{"compound": "SnIn2MgO6", "space_group": "R3", "system": "T = 300 K", "method": "DFT-r2SCAN", "median mean free path (MFP) of heat-conducting phonons [nm]": 120, "median vg of heat-carrying phonons [km/s]": 3.3, "τ_median of heat-conducting phonons [ps]": 28}
{"compound": "BiGaPt2Zr2", "space_group": "I-42d", "system": "T = 600 K", "method": "DFT-r2SCAN", "median mean free path (MFP) of heat-conducting phonons [nm]": 50, "median vg of heat-carrying phonons [km/s]": 2.2, "τ_median of heat-conducting phonons [ps]": 17}